| Formula | Space group | Method | Result |
|---|---|---|---|
| HfPtSe₂Te₂ | P2/m | r²SCAN+D3(BJ) | cell volume (6 atoms) 160.4 Å³ |
| B2 PdCu | Pm-3m | MS2 | unit cell volume (Z = 1) 26.07 Å³; volume per atom 13.04 Å³ |